First-principles data

[r²SCAN+rVV10] KTlGeSeS2 [P-1]: unit cell volume (Z = 2) = 337.9 Å³
[vdW-DF-C09] Ca2InO3Cl [P4/nmm]: unit cell volume = 224.6 Å³, number of formula units Z = 2
[hybrid DFT (HSE06)] Zr2CuAs4 [P-4m2]: unit cell volume (7 atoms) = 129.1 Å³
[MACE-MPA-0 (machine-learned potential)] In2PSb [P-4m2]: unit cell volume = 100.7 Å³, number of formula units Z = 1